Calculated properties

When Mo$_{2}$Ni$_{3}$Si in P6$_{3}$/mmc, #194 is calculated with r2SCAN meta-GGA, the unit-cell volume (Z = 2) is 144.4 Å³.
When AgHgSBr in P2/m, #10 is calculated with r2SCAN meta-GGA, the unit-cell volume is 210.9 Å³ and the number of formula units Z is 2.
When ScZrNi$_{2}$ in Fm$\bar{3}$m, #225 is calculated with r2SCAN meta-GGA, the unit-cell volume is 255.7 Å³ and the number of atoms in the cell is 16.
We ran r2SCAN meta-GGA on ZnCoTe2O6 in P21/c and found that its unit-cell volume (Z = 2) is 242.4 Å³.
We ran DFT (PBEsol) on Mg$_{2}$B in P$\bar{3}$m1, #164 and found that its unit-cell volume is 94.45 Å³, its number of atoms in the cell is 6 and its volume per atom is 15.74 Å³.
We ran r²SCAN+rVV10 on HgAuTe$_{5}$ in R3m, #160 and found that its unit-cell volume (hexagonal axes, 21 atoms) is 584.4 Å³.
We ran r2SCAN meta-GGA on NbV$_{2}$In in P4/mmm, #123 and found that its unit-cell volume (Z = 1) is 68.88 Å³ and its volume per atom is 17.22 Å³.
We ran MACE-MPA-0 (machine-learned potential) on Pb$_{2}$HfTiO$_{6}$ in Pmm2, #25 and found that its unit-cell volume is 139.7 Å³, its number of formula units Z is 1 and its volume per atom is 13.97 Å³.